First-principles data

Compound, Space group, System, Method, Remark, Result, experimental value
Hf3O, R-3c, -, DFT-PBEsol, -, bulk modulus B_0 159 GPa, -
Rh₂LaB₂N, No. 139, -, DFT (r2SCAN), -, elastic constant C11 297 GPa; elastic constant C12 163 GPa; elastic constant C13 158 GPa; elastic constant C33 337 GPa; elastic constant C44 76.9 GPa; elastic constant C66 144 GPa, -
zirconium titanium germanide (ZrTiGe), No. 189, -, PBEsol+DMFT, -, calculated electronic band gap 0.00 eV, -
lanthanum molybdenum oxide (La₂Mo₂O₉), No. 1, -, DFT (r2SCAN), -, static k value 20.6, -
rubidium iron sulfide (RbFeS₂), No. 71, -, hybrid DFT (HSE06), -, calculated electronic band gap 2.42 eV, -
francium plutonium sulfide (Fr₂Pu₃S₆), No. 12, -, r²SCAN+rVV10, -, current spin polarization 100 %, -
yttrium cobalt silicide (Y₅Co₂Si), No. 140, -, DFT (r2SCAN), -, average Bader volume per Y atom 19.2 Å3; average Bader volume per Co atom 27.3 Å3; average Bader volume per Si atom 38.1 Å3, -
barium rhodium nitride (BaRhN), No. 131, -, DFT (r2SCAN), -, calculated electronic band gap 0.00 eV, -
Sr₂V₃O₉H, No. 11, -, r²SCAN+U shifted to the HSE06 gap, -, zero-frequency electronic refractive index 1.97; electronic contribution to the dielectric constant 3.87; index of refraction n for 589 nm light 2.02; optical birefringence (λ → ∞) 0.097; Δn at 589 nm 0.106; Abbe's number 28, -
C₂₄H₁₆O₄, No. 5, -, r²SCAN+rVV10, -, energy above the hull (EAH) 221 meV atom⁻¹; cohesive energy (E_coh) 5.44 eV per atom; ρ_calc 1.55 g/cm3, -
V₃Mn₂Fe intermetallic, No. 123, -, DFT (r2SCAN), doubtful, mean atomic volume 13.3 Å^3/atom, -
RbBrF₆, No. 166, p-type carriers, HSE06 + spin-orbit coupling, "The holes are so heavy that they may hop rather than move in bands, which the calculation assumes", thermoelectric power at 900 K and a carrier density of 1e+18 cm⁻³ 835 μV/K; thermoelectric power at 900 K and a carrier density of 1e+19 cm⁻³ 637 μV/K; thermoelectric power at 900 K and a carrier density of 1e+20 cm⁻³ 438 μV/K; thermoelectric power at 900 K and a carrier density of 1e+21 cm⁻³ 238 μV/K, -
silver tantalum telluride (Ag₃TaTe₄), No. 215, "temperature: 600, bands: hse06, carriers: electrons, doping: 19", r²SCAN's bands fitted to HSE06's (with spin-orbit coupling), -, "band-gap energy of the bands employed, from HSE06 with spin-orbit coupling (SOC) 1.75 eV", -
Rh₆MgGe₃P, No. 187, -, DFT (r2SCAN), -, resistivity–mean free path product along the worst axis 21.1 ×10⁻¹⁶ Ω m², -
ZrRhPdCo intermetallic, No. 47, -, hybrid DFT (HSE06), -, net magnetic moment μ 0.45 μB/atom, -
CoNi, Pmmn, -, DFT (r2SCAN), -, saturation magnetic polarisation J_s 1.42 T; Fermi-level spin polarization -71 %, "CoNi (Fm-3m): saturation moment per atom = 1.2 μB (extrapolated to 0 K and infinite field, magnetic induction)"
barium nickel germanide (BaNi₂Ge), No. 166, "(112̄0)-oriented surface, slab thickness = 8.2 Å", vdW-DF, doubtful, DOS within ~0.2 eV of E_F 0.829 states/eV per atom, -
InZnPS, No. 160, N atom occupying a S lattice site (NS), hybrid DFT (HSE06), -, acceptor level (0/-) above E_v 0.05 eV; acceptor level (0/-) below E_c 1.64 eV, -
TiHf₂S₂Se₄, No. 12, "free-standing 2D crystal, 2 ML", r²SCAN+D3(BJ), -, cleavage energy 0.38 J/m2, -
MgS(100)/CaGe₂O₅(101̄) heterojunction, -, -, r²SCAN+rVV10 with HSE06 band edges, -, VBO (film − the substrate) 1.54 eV; CBO (film − the substrate) 0.71 eV, -
α-AgK₂F₄, -, -, DFT (r2SCAN), -, heat of formation -2.29 eV per atom, -
nickel platinum silicide (NiPt₃Si₈), No. 221, -, DFT-PBEsol, -, heat of formation -0.48 eV per atom, -
ordered Hg₀.₂Zn₀.₈Se, No. 5, -, r²SCAN+rVV10, -, bulk modulus B_0 65 GPa, -
InAlGa₂P₃As, No. 8, -, DFT-PBEsol, -, v_t (polycrystal) 3.159 km/s; Debye characteristic temperature from elastic data 373.1 K, -
silver lead ruthenium oxide (AgPbRu₂O₇), No. 74, -, DFT-PBEsol, -, mean atomic volume 11.8 Å^3/atom, -
V₂Co₂Pt intermetallic, No. 127, -, DFT (r2SCAN), -, AFM ordering temperature (T_N) 117 K; mean-field ordering temperature 192 K; Curie–Weiss θ 143 K; magnon bandwidth 208 meV, -
SrPdCuGa₂ intermetallic, No. 129, -, DFT (r2SCAN), -, average Bader volume per Sr atom 18.3 Å3; average Bader volume per Pd atom 21.5 Å3; average Bader volume per Cu atom 18.7 Å3; average Bader volume per Ga atom 18.6 Å3, -
La4N2Se3, C2/c, "(110) surface, ending in Se over La", r²SCAN+rVV10, -, vertical relaxation of surface selenium (negative towards the centre of the slab) -0.02 Å, -
calcium tin sulfide (Ca₄SnS₅), No. 79, -, r²SCAN + spin-orbit coupling, -, "thermopower S (undoped, a direction, 900 K) -1041 μV/K; undoped c-axis Seebeck coefficient at 900 K 509 μV/K", -
CaAgAl₃ intermetallic, No. 63, -, DFT (r2SCAN), -, calculated electronic band gap 0.00 eV, -
chalcopyrite CdGeAs₂, -, uniaxial strain ε = -1.5% along [110], SCAN, -, total energy per atom referenced to zero strain 1.370 meV atom⁻¹; uniaxial normal stress (compression negative) -1.128 GPa, -
Fe6BSiGe, P-6, -, SevenNet-0 (machine-learned potential), -, bulk modulus B_0 170 GPa, -